DFT results

According to r2SCAN+rVV10, C₄H₁₄F₄N₂O₂V (space group P1̄) has an electric field gradient Vzz at V of 5.82 ×10²¹ V/m², an electric field gradient asymmetry η at the vanadium nucleus of 0.40, a modulus of the vanadium nuclear quadrupole coupling e²Qq/h of 7.32 MHz and a maximum vanadium nuclear quadrupole resonance (NQR) frequency of 1.54 MHz.
According to r2SCAN, Sr2RhHfO6 (space group C2/m) has an electric field gradient Vzz at Sr of -2.37 ×10²¹ V/m², an electric field gradient asymmetry η at the strontium nucleus of 0.47, a modulus of the strontium nuclear quadrupole coupling e²Qq/h of 17.5 MHz, a maximum strontium nuclear quadrupole resonance (NQR) frequency of 2.86 MHz, an electric field gradient Vzz at Rh of -1.27 ×10²¹ V/m² and an electric field gradient asymmetry η at the rhodium nucleus of 0.70.
At the r2SCAN level, AgScP2O7 (space group P21/c) shows an electric field gradient Vzz at Ag of -7.46 ×10²¹ V/m², an electric field gradient asymmetry η at the silver nucleus of 0.18, an electric field gradient Vzz at Sc of 0.70 ×10²¹ V/m², an electric field gradient asymmetry η at the scandium nucleus of 0.77, a modulus of the scandium nuclear quadrupole coupling e²Qq/h of 3.71 MHz and a maximum scandium nuclear quadrupole resonance (NQR) frequency of 0.743 MHz.
According to r2SCAN, platinum gallium germanide (Pt₄GaGe) (space group P4/mmm) has an electric field gradient Vzz at Ga of 0.04 ×10²¹ V/m², an electric field gradient Vzz at Ge of 0.13 ×10²¹ V/m², an electric field gradient asymmetry η at the germanium nucleus of 0.00, a modulus of the germanium nuclear quadrupole coupling e²Qq/h of 0.599 MHz and a maximum germanium nuclear quadrupole resonance (NQR) frequency of 0.100 MHz.
According to r2SCAN, Ca₇Y intermetallic (space group Fm3̄m) has an electric field gradient Vzz at Y of -1.11 ×10²¹ V/m² and an electric field gradient asymmetry η at the yttrium nucleus of 0.00.
At the r2SCAN level, calcium cobalt zinc carbide (Ca₂CoZnC) (space group P4/mmm) shows an electric field gradient Vzz at C of -4.37 ×10²¹ V/m² and an electric field gradient asymmetry η at the carbon nucleus of 0.01.
According to r2SCAN, V₃MnFe₂ intermetallic (space group P4/mmm) has an electric field gradient Vzz at Fe of -0.04 ×10²¹ V/m² and an electric field gradient asymmetry η at the iron nucleus of 0.00.
At the r2SCAN+rVV10 level, Ba₂Pd intermetallic (space group P6₃mc) shows an electric field gradient Vzz at Pd of -0.93 ×10²¹ V/m², an electric field gradient asymmetry η at the palladium nucleus of 0.00, a modulus of the palladium nuclear quadrupole coupling e²Qq/h of 14.9 MHz and a maximum palladium nuclear quadrupole resonance (NQR) frequency of 4.48 MHz.
According to r2SCAN, MoCoNi₆ intermetallic (space group Amm2) has an electric field gradient Vzz at Mo of -2.73 ×10²¹ V/m², an electric field gradient asymmetry η at the molybdenum nucleus of 0.19, a modulus of the molybdenum nuclear quadrupole coupling e²Qq/h of 1.45 MHz, a maximum molybdenum nuclear quadrupole resonance (NQR) frequency of 0.432 MHz, an electric field gradient Vzz at Co of 0.62 ×10²¹ V/m² and an electric field gradient asymmetry η at the cobalt nucleus of 0.25.
At the r2SCAN level, AgAl5S8 (space group F-43m) shows an electric field gradient Vzz at Ag of 0.00 ×10²¹ V/m².
At the r2SCAN level, PuNiGa intermetallic (space group P6̄2m) shows an electric field gradient Vzz at Ga of -4.61 ×10²¹ V/m², an electric field gradient asymmetry η at the gallium nucleus of 0.44, a modulus of the gallium nuclear quadrupole coupling e²Qq/h of 19.1 MHz and a maximum gallium nuclear quadrupole resonance (NQR) frequency of 9.84 MHz.
At the r2SCAN level, La₃Al₄Sn₂ intermetallic (space group C2/m) shows an electric field gradient Vzz at Sn of -6.43 ×10²¹ V/m² and an electric field gradient asymmetry η at the tin nucleus of 0.04.